Computed values

| compound | symmetry | theory | result |
|---|---|---|---|
| Ag5In2Ga4 | C2/m | DFT (r2SCAN) | unscreened free-electron (Drude) plasma energy 6.02 eV; minimum principal-axis bare plasma energy ħω_p,min 5.63 eV; lowest volume plasmon energy Ep 10.98 eV; localised surface plasmon Q factor (−ε1/ε2) for 633 nm light 1.1; solar absorptivity of the opaque material 21 %; daylight transmittance of a 10 nm film 17 % |
| NH4CdPO4·H2O | Pnma, #62 | r2SCAN+rVV10 | band-gap shift per unit pressure 72.2 meV/GPa; computed band gap volume deformation potential -3.58 eV; computed hydrostatic deformation potential of the lowest direct gap (dE/d ln V) -3.71 eV; bulk modulus 49.6 GPa |
| InLiSe2 | R-3m, #166 | DFT (r2SCAN) | EFG Vzz (Li) 0.01 ×10²¹ V/m²; lithium electric field gradient (EFG) asymmetry parameter 0.00; absolute value of the nuclear quadrupole coupling constant of lithium 0.010 MHz; highest nuclear quadrupole resonance frequency of lithium 0.005 MHz; EFG Vzz (In) 0.21 ×10²¹ V/m²; indium electric field gradient (EFG) asymmetry parameter 0.00 |
| Co4LaKGe2As2 | P4/mmm, #123 | DFT (r2SCAN) | largest site-resolved magnetic moment 1.32 Bohr magnetons; saturation magnetization 0.00 T; spin polarization ratio at the Fermi energy (absolute value) 0.00 %; lowest energy among non-FM spin configurations, referenced to FM -33 meV per magnetic atom |
| AlW2HfN4 | P3m1, #156 | DFT-PBEsol | DOS within ~0.2 eV of EF 0.512 states/eV per atom |
| Al3Ag4MgBa2 | P-4m2, #115 | DFT (r2SCAN) | Ba 5d partial density of states at the Fermi level per eV per Ba atom 1.02; Ag 4d partial density of states at the Fermi level per eV per Ag atom 0.079; Al 3p partial density of states at the Fermi level per eV per Al atom 1.24 |
| Ca4BaGe3 | P4/mmm, #123 | DFT (r2SCAN) | real part ε1 of the complex permittivity for 633 nm light 10; optical dielectric constant (imaginary part, 633 nm) 8.6 |
| PtTiSc2N | P4/mmm, #123 | DFT (r2SCAN) | magnetic moment 0.00 μB/atom |